| Formula | Space group | Case | Functional | Remark | Result |
|---|---|---|---|---|---|
| BaSrMgSb2 | Cmc21 | holes | HSE06 with spin–orbit coupling | - | peak thermoelectric power factor per relaxation time at 300 K 3.9 ×10¹⁰ W/(m K² s); peak thermoelectric power factor per relaxation time at 600 K 12 ×10¹⁰ W/(m K² s); peak thermoelectric power factor per relaxation time at 900 K 20 ×10¹⁰ W/(m K² s) |
| BaZnSbF | P4/nmm | holes | r2SCAN with spin–orbit coupling | The undoped crystal's own electrons and holes change the coefficient by 10 μV/K or more up to 10²⁰ per cm³ at 300 K, up to 10²⁰ at 600 K and up to 10²¹ at 900 K, and the second set's often at heavier doping and lower temperature too. Those values, of which some even have their sign reversed, hang on the overlap, and on giving electrons and holes the same relaxation time. r2SCAN can close a real gap | peak thermoelectric power factor per relaxation time at 600 K 9.5 ×10¹⁰ W/(m K² s); peak thermoelectric power factor per relaxation time at 900 K 18 ×10¹⁰ W/(m K² s) |
| SrPdSi | P2₁3 | p-type carriers | HSE06 with spin–orbit coupling | - | peak thermoelectric power factor per relaxation time at 300 K 1.4 ×10¹⁰ W/(m K² s); peak thermoelectric power factor per relaxation time at 600 K 5.6 ×10¹⁰ W/(m K² s); peak thermoelectric power factor per relaxation time at 900 K 12 ×10¹⁰ W/(m K² s) |
| CuAuTeSe₃ | P2₁/m | conduction electrons | HSE06 with spin–orbit coupling | - | peak thermoelectric power factor per relaxation time at 300 K 3.7 ×10¹⁰ W/(m K² s); peak thermoelectric power factor per relaxation time at 600 K 9.7 ×10¹⁰ W/(m K² s); peak thermoelectric power factor per relaxation time at 900 K 18 ×10¹⁰ W/(m K² s) |